With DFT (r2SCAN), we obtain for LaHfNi2Al4 in Amm2 a volume of the conventional unit cell (16 atoms) of 277.3 Å³.

Calculations on KLaTi$_{2}$O$_{6}$ in R3 with DFT (r2SCAN) yield a unit-cell volume (hexagonal axes, Z = 3) of 359.1 Å³.

With r²SCAN-L, we obtain for AuAl in Pnma a cell volume V (8 atoms) of 139.8 Å³.

Calculations on CuSnO$_{2}$ in Imma with rVV10 (remark: not the ground state) yield a unit-cell volume (Z = 4) of 281.8 Å³ and a volume per atom of 17.61 Å³.

Calculations on Cd$_{5}$MgS$_{4}$Se$_{2}$ in P$\bar{3}$m1 with DFT (r2SCAN) yield a unit cell volume of 248.9 Å³ and a number of formula units Z of 1.

Calculations on La$_{2}$IrTa$_{3}$O$_{12}$ in P2$_{1}$ with r²SCANh yield a volume of the unit cell of 465.1 Å³, a number of atoms in the cell of 36 and a volume per atom of 12.92 Å³.

With DFT (r2SCAN), we obtain for Hf$_{5}$N$_{4}$ in R$\bar{3}$m a volume of the unit cell (hexagonal axes, 27 atoms) of 347.2 Å³.

Calculations on La$_{6}$CuSe$_{5}$ in C2/m with r²SCAN+rVV10 yield a conventional cell volume of 675.1 Å³, a number of atoms in the cell of 24 and a volume per atom of 28.13 Å³.

Calculations on Fe$_{2}$HgZn$_{4}$ in P2/m with DFT (PBE) yield a volume of the conventional unit cell of 215.3 Å³, a number of formula units Z of 2 and a volume per atom of 15.38 Å³.

Calculations on Ca$_{2}$Ag$_{6}$Zn in P$\bar{3}$m1 with PET-MAD-S 1.6 (machine-learned potential) yield a conventional cell volume (Z = 1) of 185.0 Å³ and a volume per atom of 20.56 Å³.

Calculations on Ga3O3N in R-3m with DFT (r2SCAN) yield a cell volume (hexagonal axes, 42 atoms) of 430.1 Å³.

With PBE+U, we obtain for Cs$_{4}$NiGe$_{2}$O$_{7}$ in P$\bar{1}$ a cell volume V (Z = 1) of 324.1 Å³.

Calculations on WMoSe$_{2}$Te$_{2}$ in P$\bar{6}$m2 with MACE-MPA-0+D3(BJ) (machine-learned potential) yield a unit-cell volume (6 atoms) of 134.0 Å³.

With CHGNet 0.3.0 (machine-learned potential), we obtain for Mg$_{3}$ZnSe$_{4}$ in Amm2 a unit-cell volume of 436.2 Å³ and a number of formula units Z of 2.

With hybrid DFT (HSE06), we obtain for Ca$_{3}$VO$_{4}$ in P2/c a unit-cell volume of 202.7 Å³ and a number of atoms in the cell of 16.

Calculations on Yb-211 (BaYb$_{2}$CuO$_{5}$) with r²SCAN+rVV10 yield a volume of the unit cell (Z = 4) of 470.5 Å³.

Calculations on cubic Laves phase ScCo$_{2}$ with DFT (PBE) yield a unit cell volume of 327.6 Å³ and a number of formula units Z of 8.

With DFT (PBEsol), we obtain for NbRuRhAl in P4mm a unit cell volume of 57.37 Å³ and a number of atoms in the cell of 4.

With DFT (r2SCAN), we obtain for YPtPdIn in P6$_{3}$mc a cell volume V (8 atoms) of 161.9 Å³.

With DFT (r2SCAN), we obtain for Cu$_{3}$Ge (copper germanide) in Pm$\bar{3}$m a cell volume (4 atoms) of 49.57 Å³.

Calculations on Mg4HfN4 in I-4 with DFT (r2SCAN) yield a unit cell volume of 293.6 Å³ and a number of atoms in the cell of 18.

Calculations on RbScCdF$_{6}$ in P312 with mBEEF yield a volume of the conventional unit cell of 171.1 Å³, a number of atoms in the cell of 9 and a volume per atom of 19.01 Å³.

Calculations on D022 tantalum trialuminide in I4/mmm with PET-MAD-S 1.6 (machine-learned potential) yield a volume of the conventional unit cell (8 atoms) of 124.9 Å³.

With AM05, we obtain for CsYLuBr$_{7}$ in Amm2 a cell volume (20 atoms) of 706.4 Å³.

Calculations on ScCu$_{4}$Sn in F$\bar{4}$3m with DFT (r2SCAN) yield a conventional cell volume of 348.0 Å³ and a number of formula units Z of 4.

With SevenNet-0 (machine-learned potential), we obtain for AcAg$_{2}$BSeS$_{3}$ in P1 a conventional cell volume (8 atoms) of 168.1 Å³.

With DFT (r2SCAN), we obtain for Li2BaCaP2 in P-3m1 a cell volume (6 atoms) of 132.5 Å³.

Calculations on Cs$_{2}$Ag$_{2}$ThSe$_{4}$ in C2/m with r²SCAN+rVV10 yield a unit cell volume (Z = 2) of 546.7 Å³.

With DFT (r2SCAN), we obtain for NbWNi$_{6}$ in P4/mmm a volume of the unit cell of 94.48 Å³ and a number of atoms in the cell of 8.

With HSEsol, we obtain for CsGeCl3 in P63mc a volume of the unit cell of 345.7 Å³ and a number of atoms in the cell of 10.

Calculations on SiO2 in I4/m with SevenNet-0+D3(BJ) (machine-learned potential) yield a cell volume V of 228.2 Å³ and a number of atoms in the cell of 24.

With DFT (PBEsol), we obtain for Cd2NaKSb2 in No. 164 a unit cell volume (6 atoms) of 174.6 Å³.